First-principles data

formula  symmetry  case  method  remark  result
rhombohedral PtNi₂Ge₄  No. 166  -  DFT-r2SCAN  -  V/N 15.3 Å3/atom
a-As₀.₃₂Sb₀.₃₁Te₀.₃₇  -  -  r2SCAN+rVV10  a learned potential made the glass  harmonic cV at 100 K 0.181 J/g·K; harmonic cV at 150 K 0.204 J/g·K; harmonic cV at 200 K 0.214 J/g·K; harmonic cV at 250 K 0.219 J/g·K; harmonic cV at 300 K 0.222 J/g·K; harmonic cV at 400 K 0.225 J/g·K
Ca2(O2)F2  C2/m  -  an estimate of Ce³⁺'s light (r2SCAN+U ΔSCF and a learned potential's force constants)  -  estimated Ce³⁺ Stokes shift 0.60 eV; estimated spectral width of each of the two luminescence bands of trivalent cerium at 300 K 331 meV
hexagonal Rb₃As  No. 194  conduction electrons  r2SCAN with spin–orbit coupling  The undoped crystal's own electrons and holes change the coefficient by 10 μV/K or more up to 10¹⁸ per cm³ at 300 K, up to 10¹⁹ at 600 K and up to 10¹⁹ at 900 K, and the second set's often at heavier doping and lower temperature too. Those values hang on the gap, and on giving electrons and holes the same relaxation time. r2SCAN usually makes a gap too narrow. HSE06 gives these bands a gap of 0.39 eV  Seebeck coefficient at 300 K and a carrier concentration of 1e+18 cm⁻³ -230 μV K⁻¹; Seebeck coefficient at 300 K and a carrier concentration of 1e+19 cm⁻³ -96 μV K⁻¹; Seebeck coefficient at 300 K and a carrier concentration of 1e+20 cm⁻³ -30 μV K⁻¹
triclinic C₁₂H₁₁Cl₃N₃Ru  No. 2  -  r2SCAN+rVV10  -  calculated minimum vertical gap between the valence and conduction bands 0.73 eV
tetragonal Ba₂TeSe₂  No. 139  -  r2SCAN+rVV10 shifted to the HSE06 gap  -  calculated E_onset − Eg 0.57 eV; direct absorption onset at α = 10 μm⁻¹ 2.72 eV; coefficient of direct absorption for 589 nm light 0.00 per μm; maximum theoretical PV efficiency for a 0.5-micrometer-thick absorber (direct absorption only) 8.9 %
trigonal Bi₄Zn₂Cu₂Ca₃  No. 164  -  DFT-HSE06  -  calculated band-gap energy (incl. SOC) 0.00 eV
monoclinic CrCs₃Cl₇  No. 14  -  DFT-HSE06  -  largest magnitude of the magnetisation integrated over one Cr-centred atomic sphere 2.04 μB
cubic Ga₂Ti₆O  No. 225  (111) surface, t_film = 18.5 Å  MACE-MPA-0 (machine-learned potential)  -  specific surface energy 2.05 J/m^2
K2Li2ThTe4  C2/m  -  r2SCAN+rVV10  -  electron DOS effective mass 1.7 m_0; effective density of states in the conduction band at 300 K 5.5e+19 per cm³; CB1–CB2 separation 0.87 eV; hole effective mass mh* 1.0 m_0; mdh* 2.9 m_0; effective density of states in the valence band at 300 K 1.3e+20 per cm³
Hf2VPd2Ni2As4  Pm  Zn substituting for Pd (10-fold site), 1 in 6  DFT-r2SCAN  -  density of states within about 0.4 eV of the Fermi energy 0.350 states/eV per atom; DOS spin polarization near EF 36.07 %; net spin magnetic moment per cell 5.275 μB; highest spin magnetic moment among all atomic sites 1.930 μB
orthorhombic CaSr₂O₃  No. 70  T/K = 600  DFT-r2SCAN  -  phonon frequency below which 50% of the heat is carried for a grain size of 100 nm 71 cm^-1; phonon frequency below which 90% of the heat is carried for a grain size of 100 nm 163 cm^-1
AgCuGaF6  C2/c  -  r2SCAN and HSE06  -  static dielectric constant 6.5
C2H12N12O4  C2/c  at 1 GPa  r2SCAN+D4  -  CBM effective mass 7.16 m_0
rhombohedral AlScBi₂O₆  No. 146  -  SCAN  doubtful: it includes the strain energy of another functional's geometry  formation energy -2.40 eV/atom
cubic SnCr₄Nb  No. 216  -  DFT-r2SCAN  -  V/N 13.8 Å3/atom